1. Mg2Cd3Se4Te [Imm2]: MACE-MPA-0 (machine-learned potential) cell volume 605.9 Å³, number of formula units Z 2
2. Sn₂RhCo₃Ti₂ [Pn-3m]: DFT (r2SCAN) unit cell volume (16 atoms) 231.8 Å³
3. Zn₈S₃Se₅ [R3m]: DFT-PBEsol volume of the unit cell (hexagonal axes) 1015 Å³, number of formula units Z 3
4. Fe₂CsP₄ [I4/mmm]: DFT (r2SCAN) unit cell volume (Z = 2) 267.1 Å³, volume per atom 19.08 Å³
5. antiperovskite PbCa₃O [Pm-3m]: DFT (LDA) unit cell volume (Z = 1) 106.1 Å³
6. BiI [P6₃/mmc]: DFT (LDA) cell volume V (Z = 2) 179.2 Å³
7. rock-salt YAs [Fm-3m]: DFT (r2SCAN) unit cell volume 197.6 Å³, number of atoms in the cell 8, volume per atom 24.70 Å³
8. GaNaO₂ [R-3m]: MACE-MPA-0 (machine-learned potential) cell volume V (hexagonal axes) 152.7 Å³, number of atoms in the cell 12
9. La3Pt2Si4 [C2/m]: DFT-PBEsol cell volume V 387.8 Å³, number of formula units Z 2, volume per atom 21.54 Å³
10. Cr₃Mg₂N₅ [R-3m]: DFT (r2SCAN) cell volume V (hexagonal axes) 274.2 Å³, number of formula units Z 3, volume per atom 9.140 Å³
11. La5Ge3N [P63/mcm]: r2SCAN+rVV10 unit cell volume (18 atoms) 473.6 Å³
12. β-Pd₃Mg: MACE-MPA-0 (machine-learned potential) unit-cell volume (Z = 1) 63.50 Å³
13. ordered Hf₀.₂₅Zr₀.₅Ti₀.₂₅O₂ [Cmm2]: PET-MAD-S 1.6+D3(BJ) (machine-learned potential) cell volume V 289.6 Å³, number of atoms in the cell 24
14. GeSiCSn [R3m]: SevenNet-0 (machine-learned potential) conventional cell volume (hexagonal axes, 12 atoms) 225.0 Å³
15. Na2Sn3Te6 [C2/m]: r2SCAN+rVV10 unit cell volume (22 atoms) 704.7 Å³
16. CdGe2Br6 [C2/m]: r2SCAN+rVV10+SOC cell volume V (Z = 2) 523.6 Å³, volume per atom 29.09 Å³
17. fluorite-type MgF₂ [Fm-3m]: vdW-DF-cx volume of the conventional unit cell (12 atoms) 124.8 Å³
18. Mo₁₅Y₁₆PoO₄₈ [P-1]: r2SCAN+U unit cell volume (80 atoms) 1002 Å³
19. InP [I4/m]: DFT-PBEsol unit cell volume (16 atoms) 339.3 Å³
20. Pt: PW91 unit-cell volume 62.77 Å³, number of atoms in the cell 4
21. SnO [Pca2₁]: rVV10 unit cell volume 161.4 Å³, number of formula units Z 4
22. ScHgKBr₆ [P-31c]: r2SCAN+rVV10 cell volume 595.4 Å³, number of formula units Z 2, volume per atom 33.08 Å³
23. Pb5SnSe3Te3 [P3m1]: hybrid DFT (HSE06) unit cell volume (12 atoms) 378.1 Å³
24. PtMg₂ [Fm-3m]: r2SCAN+rVV10 volume of the conventional unit cell 239.3 Å³, number of formula units Z 4
25. NiRhAg₄ [I422]: DFT-PBEsol unit cell volume 191.2 Å³, number of formula units Z 2, volume per atom 15.94 Å³
26. Rh₄W [I4/m]: DFT-PBEsol unit cell volume (Z = 2) 138.7 Å³
27. CuCoAgW [F-43m]: DFT (r2SCAN) (remark: doubtful) unit cell volume 223.9 Å³, number of formula units Z 4, volume per atom 13.99 Å³
28. TcLiF₆ [Fm-3m]: DFT-PBEsol unit cell volume 466.4 Å³, number of formula units Z 4, volume per atom 14.58 Å³
29. WCoGe [Pnma]: hybrid DFT (HSE06) volume of the unit cell 157.0 Å³, number of formula units Z 4
30. Sn₂CoLi₃O₈ [P-1]: DFT (r2SCAN) unit-cell volume 153.0 Å³, number of atoms in the cell 14
31. InCd₂N [R-3m]: HSE03 unit cell volume (hexagonal axes) 229.3 Å³, number of formula units Z 3
32. L12 Pt₃Er: HSE06+D3 volume of the unit cell (Z = 1) 63.80 Å³, volume per atom 15.95 Å³